First-principles data

[r²SCAN] In₃Cu₇ (P-1, #2): C44 = 47.1 GPa, C55 = 41.2 GPa, C66 = 52.2 GPa, C14 = -3.0 GPa, C15 = 0.0 GPa, C16 = 6.4 GPa
[r²SCAN] weberite-type TaLa₃O₇, neutral lanthanum vacancy defect (v(La)), 8g site at (0.23, 0.3, 0.25), under La-rich conditions: ΔEf without atomic relaxation = 15.45 eV, Δμ_tot = 1 μ_B
[r2SCAN+SOC] NaK₅O₂Cl₂ (Amm2, #38): r2SCAN Eg w/ SOC = 1.82 eV
[r2SCAN with HSE06's shift] glassy Ge₃₆As₂₀Se₄₄ (remark: a learned potential made the glass; this method failed a lab check: Tauc gap, between like materials): calculated Tauc-plot optical bandgap = 1.011 eV